Simulation summary

ScTlK$_2$Cl$_6$ in R3
functional: r2SCAN+rVV10 shifted to the HSE06 gap
refractive index at 589 nm (across c): 1.78
refractive index at 589 nm (along c): 1.76